Calculated properties

We ran DFT (r2SCAN) on yttrium bismuth oxide (Y2BiO2) (space group #139) (face: (0 0 1)) and found that its minimum surface energy among terminations of the (001) plane is 0.89 J/m2 and its work function of the most stable (001) termination is 4.88 eV.